As measured, CdAl2Se4 (defect chalcopyrite, I-4, Z = 2, 298 K) is found to have a volume of the unit cell of 352.7 Å³.